r²SCAN run on a-Ca0.7Zr0.2Mg0.05P0.05 (remark: a learned potential made the glass; the alloy has partly unmixed) finished: ρ_KG(300 K) = 126 μΩ-cm
r²SCAN run on amorphous W68Ta21Si11 (remark: a learned potential made the glass) finished: ρ_KG(300 K) = 159 μΩ-cm